Calculated properties

crystal  symmetry  functional  remark  formation energy [eV per atom]
tetragonal La$_2$MnRu$_3$As$_4$  P-4m2, #115  SevenNet-0 (machine-learned potential)  -  -0.70
monoclinic Pb$_5$Se$_5$S  C2/m, #12  HSE06  doubtful: it includes the strain energy of another functional's geometry  -0.40
monoclinic KBa$_2$TcO$_6$  P2$_1$/c, #14  r2SCAN  -  -2.28
La2Mn2O7  Fd-3m  r²SCAN+U  -  -2.75
orthorhombic Ni$_3$Al$_2$  Fdd2, #43  r2SCAN  -  -0.51
trigonal AgCuAl$_4$  P3m1, #156  PET-OMAD-S (machine-learned potential)  -  -0.02
tetragonal Ag$_3$CuS$_2$  I4$_1$/amd, #141  r2SCAN  -  -0.13
TiSn2Se6  C2/m  HSE06  doubtful: it includes the strain energy of another functional's geometry  -0.63
tetragonal Pb$_2$CuAuO$_4$  P4/mmm, #123  LAK  doubtful: it includes the strain energy of another functional's geometry  -0.90
Cd2GeTe4  I-4  r²SCAN+rVV10  -  -0.31
hexagonal Co$_2$AsTe$_2$  P6$_3$/mmc, #194  r²SCAN+rVV10  -  -0.18
SrZrN2  R-3m  HSE06  -  -1.40
rhombohedral Y$_4$ZnS$_3$  R-3m, #166  r2SCAN  -  -1.78
rhombohedral K$_2$CoBr$_6$  R-3m, #166  r²SCAN+U+rVV10  -  -1.02
trigonal K$_3$Ag$_2$MnBr$_9$  P-3m1, #164  r²SCAN+U+rVV10  -  -1.16
cubic CsMgBi  P2$_1$3, #198  r2SCAN  -  -0.48